Calculations on I4/mmm Bi2O2Se(103) on R-3m GeSb2Te4(0001) with r2SCAN+rVV10 with HSE06 band edges yield a VBO (film − the substrate) of -0.77 eV.
With r2SCAN+rVV10 with HSE06 band edges, we obtain for Pm-3m SrTiO3(110) on F-43m SiC(110) a VBO (film − the substrate) of -2.21 eV and a CBO (film − the substrate) of -1.10 eV.
With r2SCAN+rVV10 with HSE06 band edges, we obtain for the cubic Na2Se (110)/cubic GaAs (110) interface a VBO (film − the substrate) of -1.69 eV and a CBO (film − the substrate) of -0.0528 eV.
With r2SCAN+rVV10 with dielectric-dependent hybrid r2SCAN band edges, we obtain for the tetragonal InGaP2 (112) [zincblende (110)]/tetragonal ZnSiAs2 (110) interface, fit 3 (remark: not checked against measurements) a VBO (film − the substrate) of -0.25 eV and a CBO (film − the substrate) of -0.12 eV.
With r2SCAN+rVV10 with HSE06 band edges, we obtain for P-3m1 MgBr2(0001) on P4mm PbTiO3(100) a VBO (film − the substrate) of -2.09 eV and a CBO (film − the substrate) of 0.512 eV.
Calculations on the orthorhombic LaOS (111)/orthorhombic BaBr2 (001) interface with r2SCAN+rVV10 with HSE06 band edges yield a VBO (film − the substrate) of 2.06 eV and a CBO (film − the substrate) of -0.62 eV.
With r2SCAN+rVV10 with HSE06 band edges, we obtain for Ibam Ba2ZnSb2(010) on Ia-3 Sc2O3(100) a VBO (film − the substrate) of 4.15 eV.
Calculations on P63mc InN(11-20) on F-43m TiCoSb(110) with r2SCAN+rVV10 with HSE06 band edges yield a VBO (film − the substrate) of -0.86 eV and a CBO (film − the substrate) of -1.58 eV.
Calculations on the cubic Ge (110)/tetragonal Ga2AsP (100) [zincblende (110)] interface, fit 3 with r2SCAN+rVV10 with HSE06 band edges (remark: this method missed its lab check) yield a VBO (film − the substrate) of 0.80 eV and a CBO (film − the substrate) of -0.29 eV.
With r2SCAN+rVV10 with HSE06 band edges, we obtain for the rhombohedral RbHoO2 (10-14)/cubic Cu2O (110) interface, fit 2 (remark: 4f levels left out) a VBO (film − the substrate) of -1.34 eV and a CBO (film − the substrate) of 1.77 eV.
Calculations on the cubic BaF2 (110)/cubic LuNiSb (110) interface with r2SCAN+rVV10 with HSE06 band edges yield a VBO (film − the substrate) of -5.89 eV and a CBO (film − the substrate) of 2.60 eV.
With r2SCAN+rVV10 with HSE06 band edges, we obtain for Fm-3m RbF(100) on I-42m Cu2CdSnS4(001) a VBO (film − the substrate) of -3.19 eV and a CBO (film − the substrate) of 3.48 eV.
With r2SCAN+rVV10 with HSE06 band edges, we obtain for the rhombohedral Sr2NI (10-14)/cubic InAs (110) interface a VBO (film − the substrate) of -0.316 eV and a CBO (film − the substrate) of 2.19 eV.
With r2SCAN+rVV10, we obtain for I-42d ZnSnAs2(101) on I-42d CuInSe2(101), fit 2 (remark: this method missed its lab check) a VBO (film − the substrate) of 0.08 eV and a CBO (film − the substrate) of 0.34 eV.
Calculations on the monoclinic ZrSe3 (001)/monoclinic Ta2O5 (100) interface with r2SCAN+rVV10 with HSE06 band edges yield a VBO (film − the substrate) of 2.79 eV and a CBO (film − the substrate) of -0.946 eV.
Calculations on the tetragonal AgAlSe2 (101)/tetragonal AgLaOS (102) interface with r2SCAN+rVV10 with HSE06 band edges yield a VBO (film − the substrate) of -0.35 eV and a CBO (film − the substrate) of -0.43 eV.